Calculated properties

Sr6CoRu2O12 (C2/m) by r2SCAN+U => Sr-projected ⟨ω_ph⟩ 134 cm^-1, Co-projected ⟨ω_ph⟩ 233 cm^-1, Ru-projected ⟨ω_ph⟩ 273 cm^-1, O-projected ⟨ω_ph⟩ 380 cm^-1
Ag3CrFO4 (P-43m, #215) by DFT-r2SCAN => Ag-projected ⟨ω_ph⟩ 69 cm^-1, Cr-projected ⟨ω_ph⟩ 423 cm^-1, O-projected ⟨ω_ph⟩ 402 cm^-1, F-projected ⟨ω_ph⟩ 189 cm^-1
AgLaOS (P4/nmm, #129) by DFT-r2SCAN => Ag-projected ⟨ω_ph⟩ 76 cm^-1, La-projected ⟨ω_ph⟩ 133 cm^-1, O-projected ⟨ω_ph⟩ 373 cm^-1, S-projected ⟨ω_ph⟩ 192 cm^-1
huntite-type Al3B4O12Y by DFT-r2SCAN => Y-projected ⟨ω_ph⟩ 171 cm^-1, Al-projected ⟨ω_ph⟩ 421 cm^-1, B-projected ⟨ω_ph⟩ 918 cm^-1, O-projected ⟨ω_ph⟩ 552 cm^-1
In5Ti2 (P4/mbm, #127) by DFT-r2SCAN => Ti-projected ⟨ω_ph⟩ 192 cm^-1, In-projected ⟨ω_ph⟩ 110 cm^-1
Rb2S2 (Immm, #71) by r2SCAN+rVV10 => Rb-projected ⟨ω_ph⟩ 77 cm^-1, S-projected ⟨ω_ph⟩ 184 cm^-1
Cs2NaSb2Y (Ibam, #72) by r2SCAN+rVV10 => Cs-projected ⟨ω_ph⟩ 49 cm^-1, Na-projected ⟨ω_ph⟩ 141 cm^-1, Y-projected ⟨ω_ph⟩ 139 cm^-1, Sb-projected ⟨ω_ph⟩ 90 cm^-1
AlCuSTe (I2_12_12_1, #24) by DFT-r2SCAN => Cu-projected ⟨ω_ph⟩ 109 cm^-1, Al-projected ⟨ω_ph⟩ 300 cm^-1, Te-projected ⟨ω_ph⟩ 122 cm^-1, S-projected ⟨ω_ph⟩ 253 cm^-1
FeLa3S7Si (P6_3, #173) by DFT-r2SCAN => La-projected ⟨ω_ph⟩ 106 cm^-1, Fe-projected ⟨ω_ph⟩ 95 cm^-1, Si-projected ⟨ω_ph⟩ 393 cm^-1, S-projected ⟨ω_ph⟩ 232 cm^-1
BiO3Zn (R3, #146) by DFT-r2SCAN => Bi-projected ⟨ω_ph⟩ 126 cm^-1, Zn-projected ⟨ω_ph⟩ 153 cm^-1, O-projected ⟨ω_ph⟩ 364 cm^-1